r²SCAN predicts that YIn3N4 in Cm has a r2SCAN phonon thermal conductivity in the a direction at room temperature from Boltzmann transport theory of 43.32 W/(m·K), a phonon thermal conductivity along b at room temperature from r²SCAN Boltzmann transport calculations of 52.46 W/(m·K), a lattice thermal conductivity along the c axis at room temperature (BTE, r2SCAN) of 38.68 W/(m·K), a cutoff MFP giving half of the total lattice thermal conductivity at room temperature by the BTE with the r2SCAN meta-GGA of 99.5 nm, an isotropic average of the lattice thermal conductivity tensor at room temperature without isotopic disorder (phonon Boltzmann equation, r2SCAN meta-GGA) of 44.64 W/(m·K) and a 4ph scattering rate Γ_4ph normalised by the total rate for heat-carrying modes at room temperature (BTE with r2SCAN force constants) of 6.0 %.
r²SCAN predicts that ordered CuIn0.5Al0.5O2 in P-3m1 has a r2SCAN phonon thermal conductivity in the a direction at room temperature from Boltzmann transport theory of 12.44 W/(m·K), a phonon thermal conductivity along b at room temperature from r²SCAN Boltzmann transport calculations of 12.44 W/(m·K), a lattice thermal conductivity along the c axis at room temperature (BTE, r2SCAN) of 22.98 W/(m·K), a cutoff MFP giving half of the total lattice thermal conductivity at room temperature by the BTE with the r2SCAN meta-GGA of 74.1 nm, an isotropic average of the lattice thermal conductivity tensor at room temperature without isotopic disorder (phonon Boltzmann equation, r2SCAN meta-GGA) of 16.20 W/(m·K) and a 4ph scattering rate Γ_4ph normalised by the total rate for heat-carrying modes at room temperature (BTE with r2SCAN force constants) of 10.6 %.
r²SCAN gives stannite-type Ag2FeSnS4 (remark: without scattering by spins) a r2SCAN phonon thermal conductivity in the a direction at room temperature from Boltzmann transport theory of 1.59 W/(m·K), a phonon thermal conductivity along b at room temperature from r²SCAN Boltzmann transport calculations of 1.59 W/(m·K), a lattice thermal conductivity along the c axis at room temperature (BTE, r2SCAN) of 0.94 W/(m·K), an isotropic average of the lattice thermal conductivity tensor at room temperature without isotopic disorder (phonon Boltzmann equation, r2SCAN meta-GGA) of 1.38 W/(m·K) and a κL along the highest-κ direction at room temperature (r2SCAN, BTE) of 1.59 W/(m·K).
r²SCAN gives ScAlO3 perovskite in Pnma a r2SCAN phonon thermal conductivity in the a direction at room temperature from Boltzmann transport theory of 13.12 W/(m·K), a phonon thermal conductivity along b at room temperature from r²SCAN Boltzmann transport calculations of 11.95 W/(m·K), a lattice thermal conductivity along the c axis at room temperature (BTE, r2SCAN) of 11.32 W/(m·K), a cutoff MFP giving half of the total lattice thermal conductivity at room temperature by the BTE with the r2SCAN meta-GGA of 42.7 nm, an isotropic average of the lattice thermal conductivity tensor at room temperature without isotopic disorder (phonon Boltzmann equation, r2SCAN meta-GGA) of 12.16 W/(m·K) and a 4ph scattering rate Γ_4ph normalised by the total rate for heat-carrying modes at room temperature (BTE with r2SCAN force constants) of 7.0 %.